P4/nmm TaMoN(001) on Fm-3m SrS(100) by r2SCAN+rVV10 with HSE06 band edges (remark: this method failed a lab check: a barrier's change between two metals on one substrate) -> electron barrier 0.00596 eV, hole barrier 3.41 eV
Ge_Ga at the Au(001)/GaAs(001) interface, 1.56 x 10^14 cm^-2 by HSE06 (remark: an idealized interface; the same calculation in r2SCAN failed its lab check on Si and Ge) -> electron barrier 0.68 eV, hole barrier 0.67 eV
barium monogermanide/4H-SiC(000-1) interface by r2SCAN with HSE06 band edges (remark: this method failed its lab check) -> electron barrier 1.64 eV, hole barrier 1.50 eV
hexagonal ZrNi<sub>3</sub>(10-10) contact to rhombohedral yttrium oxyfluoride (0001) by r2SCAN+rVV10 with HSE06 band edges (remark: this method failed a lab check: a barrier's change between two metals on one substrate) -> electron barrier 2.23 eV, hole barrier 4.43 eV
CsCl-type NdCd(100) contact to hexagonal zinc oxide (11-20) by r2SCAN+rVV10 with HSE06 band edges (remark: this method failed a lab check: a barrier's change between two metals on one substrate; 4f levels left out) -> electron barrier 0.0489 eV, hole barrier 2.47 eV
hydrogen in an interstitial site at the sevenfold interface of a CoSi<sub>2</sub>(001) film on Si(001), 1.69 x 10^14 cm^-2 by HSE06 (remark: an idealized interface; the same calculation in r2SCAN failed its lab check) -> electron barrier 0.67 eV, hole barrier 0.48 eV
hexagonal aluminum diboride (0001) contact to tetragonal Zr<sub>3</sub>GeO<sub>8</sub>(001) by r2SCAN+rVV10 with HSE06 band edges (remark: this method failed a lab check: a barrier's change between two metals on one substrate) -> electron barrier 1.23 eV, hole barrier 4.49 eV
cubic ruthenium aluminide (110) contact to antifluorite sodium telluride (110) by r2SCAN+rVV10 with HSE06 band edges (remark: this method failed a lab check: a barrier's change between two metals on one substrate) -> electron barrier 0.598 eV, hole barrier 2.12 eV